First-principles data

Q: What does optB86b-vdW give for NiAs-type VP?
A: The unit cell volume (4 atoms) is 52.88 Å³.

Task: estimate the r²SCAN result for V$_3$W$_3$Al$_2$ (space group Pmm2).
Answer: volume of the unit cell 116.4 Å³, number of atoms in the cell 8 and volume per atom 14.55 Å³

Task: estimate the r²SCAN result for CrIr$_8$ (space group I4/mmm).
Answer: unit cell volume 252.2 Å³, number of formula units Z 2 and volume per atom 14.01 Å³

Q: What does PBE give for GaAlS$_3$ (space group Cc)?
A: The unit-cell volume is 454.0 Å³ and the number of atoms in the cell is 20.

Task: estimate the SevenNet-0+D3(BJ) (machine-learned potential) result for BaGa$_2$O$_4$ (space group P6$_3$22).
Answer: unit-cell volume (14 atoms) 226.9 Å³ and volume per atom 16.21 Å³

Task: estimate the r2SCAN+rVV10 result for In$_4$SnTe$_7$ (space group Pmn2$_1$).
Answer: cell volume (Z = 2) 905.0 Å³ and volume per atom 37.71 Å³

Q: What does HSE06 give for Ti$_2$Ge (space group I4/mcm)?
A: The conventional cell volume (12 atoms) is 191.6 Å³.

Task: estimate the r²SCAN result for MgSc$_2$Ga$_2$O$_7$ (space group Pm).
Answer: unit cell volume (24 atoms) 267.1 Å³

Q: What does SevenNet-l3i5 (machine-learned potential) give for ScPb2SbO6 (space group I4/mmm)?
A: The conventional cell volume (20 atoms) is 274.1 Å³ and the volume per atom is 13.71 Å³.

Q: What does MACE-MPA-0 (machine-learned potential) give for FePtNi2 (space group Imma)?
A: The unit cell volume is 201.6 Å³ and the number of atoms in the cell is 16.

Task: estimate the PET-OMat-S (machine-learned potential) result for Hf$_2$TiGe$_2$ (space group P4/mbm).
Answer: conventional cell volume 180.8 Å³ and number of atoms in the cell 10

Task: estimate the r²SCAN result for AlB$_2$NSb$_2$ (space group Cm).
Answer: unit cell volume 190.0 Å³, number of atoms in the cell 12 and volume per atom 15.84 Å³

Task: estimate the rev-vdW-DF2 result for GeSi$_2$C$_2$ (space group Imm2).
Answer: unit cell volume (Z = 4) 271.0 Å³

Task: estimate the PBEsol result for B2 FeCo (space group Pm-3m).
Answer: cell volume (Z = 1) 22.19 Å³

Q: What does r2SCAN+rVV10 give for AgZnF$_4$ (space group P2$_1$/c)?
A: The unit-cell volume is 151.9 Å³, the number of formula units Z is 2 and the volume per atom is 12.66 Å³.

Task: estimate the MACE-MPA-0 (machine-learned potential) result for VW$_8$ (space group I4/mmm).
Answer: conventional cell volume 284.4 Å³ and number of atoms in the cell 18

Task: estimate the rMS-RPBEl result for La3Au3BiSbPH3 (space group R3).
Answer: volume of the unit cell (hexagonal axes, 36 atoms) 724.0 Å³

Task: estimate the PBE0 result for CdMnTe2 (space group Pmm2) (remark: not the ground state).
Answer: cell volume 408.0 Å³, number of formula units Z 3 and volume per atom 34.00 Å³

Q: What does PBEsol give for RbKMg$_2$Sb$_2$ (space group P4mm)?
A: The unit cell volume is 192.4 Å³ and the number of atoms in the cell is 6.

Q: What does optB86b-vdW give for CsYCdI$_6$ (space group P312) (remark: doubtful: it relaxed to a cell whose proportions differ from the given one's by over 8%)?
A: The unit-cell volume (Z = 1) is 426.5 Å³ and the volume per atom is 47.39 Å³.

Q: What does PBEsol give for Ra$_2$SeF$_2$ (space group I4/mmm)?
A: The cell volume V (10 atoms) is 256.1 Å³ and the volume per atom is 25.61 Å³.

Task: estimate the r2SCAN+U result for BaCuPuO5 (space group C2/c).
Answer: volume of the unit cell 493.4 Å³, number of atoms in the cell 32 and volume per atom 15.42 Å³

Task: estimate the r²SCAN result for Ca$_3$BN$_2$Br$_3$ (space group R32).
Answer: unit-cell volume (hexagonal axes) 2673 Å³ and number of atoms in the cell 108

Task: estimate the r2SCAN+rVV10 result for α-CdIn$_2$Se$_4$.
Answer: unit-cell volume (Z = 1) 200.1 Å³

Task: estimate the EAM (force field) result for AgPd (space group I4$_1$/amd).
Answer: conventional cell volume (8 atoms) 125.4 Å³

Q: What does r²SCAN give for NbNi$_8$ (space group I4/mmm)?
A: The conventional cell volume (18 atoms) is 201.0 Å³.

Task: estimate the PBEsol result for Pb$_2$Sn$_2$Se$_2$TeS (space group Pmm2).
Answer: unit cell volume 223.3 Å³ and number of formula units Z 1

Q: What does vdW-DF give for BaGa4 (space group I4/mmm)?
A: The cell volume (Z = 2) is 254.7 Å³.

Task: estimate the r2SCANh result for CdAlPS (space group Pmm2).
Answer: unit-cell volume (Z = 3) 270.5 Å³

Task: estimate the r²SCAN result for Ba$_2$Sr$_2$Ir$_2$O$_9$ (space group P$\bar{3}$m1).
Answer: unit cell volume 238.3 Å³, number of formula units Z 1 and volume per atom 15.89 Å³

Q: What does r²SCAN give for CaNiSb (space group F$\bar{4}$3m)?
A: The unit-cell volume (12 atoms) is 261.2 Å³.

Task: estimate the LDA result for AlN (space group P6$_3$/mmc).
Answer: unit cell volume (Z = 2) 33.11 Å³